{"compound": "TaWFe4", "space_group": "No. 216", "method": "DFT (r2SCAN)", "unscreened free-carrier plasma energy ħω_p [eV]": 3.26, "energy of the lowest plasmon mode [eV]": 10.84, "fraction of incident sunlight absorbed by an opaque specimen [%]": 38, "daylight transmission at 10 nm thickness [%]": 14, "mean interband ε″ (800–2500 nm)": 58}
{"compound": "Ni3Pt3Ga2", "space_group": "No. 47", "method": "r2SCAN + spin-orbit coupling", "anisotropy constant K [MJ/m³]": 1.19, "E_MAE [meV per magnetic atom]": 0.26, "anisotropy field [T]": 14, "magnetic hardness parameter κ": 5.93, "spin magnetization [T]": 0.21}
{"compound": "Ga4BiSb2Te", "space_group": "I-42m", "method": "r2SCAN+rVV10", "imaginary part of the interband dielectric function at 3 eV": 13, "imaginary part of the interband dielectric function at 5 eV": 10}
{"compound": "CaIrO3-type MgGeO3", "system": "Ru substituting for Ge, 1 in 6", "method": "DFT-LDA", "remark": "doubtful: differences from other cells or methods may come from unequal k-meshes, smearings or other settings", "largest atomic spin magnetic moment [μB]": 1.276}
{"compound": "CaInF5", "space_group": "No. 15", "system": "self-trapped electron", "method": "DFT (r2SCAN)", "energy gain of the trapped state over the delocalized state [eV]": 0.93, "level position below the CBM [eV]": 3.52, "structural distortion energy ΔE_dist [eV]": 2.59, "activation energy for hopping [eV]": 0.49}
{"compound": "a-Si–O–Na (25.9 at.% Si, 59.2 at.% O and 14.9 at.% Na)", "method": "r2SCAN+rVV10", "remark": "a learned potential made the glass", "density [g/cm^3]": 2.35}
{"compound": "Hg2GeSe4", "space_group": "I-4", "system": "holes", "method": "HSE06 + spin-orbit coupling", "(PF/τ)_max (300 K, abs(S) ≥ 100 μV/K) [×10¹⁰ W/(m K² s)]": 6.9}
{"compound": "Nb2B3", "space_group": "No. 63", "method": "PBEsol+DMFT", "highest long-lived on-site d-electron moment in the paramagnetic (PM) phase [μB]": 0.090, "largest instantaneous d-shell magnetic moment [μB]": 1.683, "m*/m_band": 1.063}
{"compound": "Cu6InP3", "space_group": "No. 129", "method": "r2SCAN+rVV10", "cell volume per atom [Å3/atom]": 14.4}
{"compound": "Y6Ga2S", "space_group": "No. 14", "method": "DFT (r2SCAN)", "total magnetic moment per atom [μB per atom]": 0.33}
{"compound": "AgBiP2O7", "space_group": "No. 14", "method": "DFT (r2SCAN)", "ΔE_f [eV per atom]": -1.92}
{"compound": "TiGeO4", "space_group": "No. 12", "method": "DFT (r2SCAN)", "ΔE_f [eV per atom]": -2.52}
{"compound": "YPd2Sb", "space_group": "Fm-3m", "method": "r2SCAN + spin-orbit coupling", "remark": "The undoped crystal's own electrons and holes change the coefficient by 10 μV/K or more up to 10²¹ per cm³ at 300 K, up to 10²¹ at 600 K and up to 10²¹ at 900 K, and the second set's often at heavier doping and lower temperature too. Those values, of which some even have their sign reversed, hang on the overlap, and on giving electrons and holes the same relaxation time. HSE06 gives these bands no gap", "undoped electrical conductivity over relaxation time at 300 K [×10¹⁸ per Ω m s]": 250, "undoped electrical conductivity over relaxation time at 600 K [×10¹⁸ per Ω m s]": 240, "undoped electrical conductivity over relaxation time at 900 K [×10¹⁸ per Ω m s]": 240}
{"compound": "AgCuCl6", "space_group": "No. 148", "method": "DFT-LDA", "K_0 [GPa]": 35}
{"compound": "(110)-oriented TiV2Ru surface", "space_group": "No. 216", "system": "10.6 Å film", "method": "r2SCAN+SOC", "theoretical bandgap energy [eV]": 0.00}
{"compound": "film of ZnTe(110) (F-43m) on BaCu2Se2(001) (Pnma)", "method": "r2SCAN+rVV10", "interfacial work of separation [J m⁻²]": 0.54, "minimum distance across the interface d_min [Å]": 2.50, "interfacial dipole [eV]": -0.68}